Simulation summary

1. orthorhombic SnBa$_2$Se$_2$S$_2$ [Ama2, #40]: PBEsol, with HSE06's band energies ambipolar mobility μ$_a$ 20 cm²/Vs